Computed values

wurtzite-derived ZnSiN2 by vdW-DF2 => unit cell volume 176.6 Å³, number of atoms in the cell 16, volume per atom 11.04 Å³
cubic GeTe by DFT-PBE => unit cell volume (Z = 4) 217.5 Å³
D024 HfPd3 by DFT-PBEsol => unit cell volume 247.7 Å³, number of formula units Z 4, volume per atom 15.48 Å³
In2PAs (P3m1) by PET-OMAD-S (machine-learned potential) => unit cell volume 107.2 Å³, number of atoms in the cell 4
CaCu2Ge2 (I4/mmm) by DFT-r2SCAN => unit cell volume 172.4 Å³, number of atoms in the cell 10
Mg3IrO6 (R3) by DFT-r2SCAN => unit cell volume (hexagonal axes) 313.2 Å³, number of atoms in the cell 30
In2N (I4_1/amd) by DFT-PBEsol => unit cell volume (Z = 4) 208.7 Å³
Rb2AgScF6 (Fm-3m) by DFT-r2SCAN => unit cell volume (Z = 4) 685.6 Å³
HfWO5 (Pmn2_1) by PET-OMat-S (machine-learned potential) => unit cell volume 204.3 Å³, number of atoms in the cell 14
SrScSn (P4/nmm) by DFT-PBEsol => unit cell volume (6 atoms) 182.9 Å³, volume per atom 30.48 Å³
La2CuSi (Amm2) by DFT-r2SCAN => unit cell volume 203.8 Å³, number of formula units Z 2
BiCdO2Cl (P2_1/m) by r²SCAN+D4 => unit cell volume 186.8 Å³, number of formula units Z 2
LiRuGa2 (Fm-3m) by PET-OMat-S (machine-learned potential) => unit cell volume 223.5 Å³, number of formula units Z 4
Ni(NO3)2·6H2O (P-1) by r²SCAN+U+rVV10 => unit cell volume (54 atoms) 441.2 Å³
LaSeO3Cl (P2_1/m) by BEEF-vdW => unit cell volume (12 atoms) 291.0 Å³
CdBeF4 (Cmmm) by PET-MAD-S 1.6 (machine-learned potential) => unit cell volume (Z = 2) 133.0 Å³
EuMg2As2 (P-3m1) by DFT-r2SCAN => unit cell volume (5 atoms) 121.1 Å³
tetragonal CrB by DFT-r2SCAN => unit cell volume (Z = 8) 131.5 Å³
SnO2 (Ima2) by DFT-PBEsol (remark: doubtful: it relaxed to a cell whose proportions differ from the given one's by over 8%) => unit cell volume (Z = 8) 612.7 Å³, volume per atom 25.53 Å³
In4Sb3Se (Cmmm) by DFT-r2SCAN => unit cell volume 438.7 Å³, number of formula units Z 2, volume per atom 27.42 Å³
La3CuS5 (P63/mcm) by rev-vdW-DF2 => unit cell volume 398.7 Å³, number of atoms in the cell 18
Rb3KBa4Ti4Nb4O24 (R3m) by DFT-r2SCAN => unit cell volume (hexagonal axes, 120 atoms) 1592 Å³
Y4HgTe3 (Cmmm) by r²SCAN+rVV10 => unit cell volume 462.6 Å³, number of formula units Z 2
KAgZn2As2Se6 (I222) by DFT-r2SCAN => unit cell volume (Z = 4) 1257 Å³, volume per atom 26.18 Å³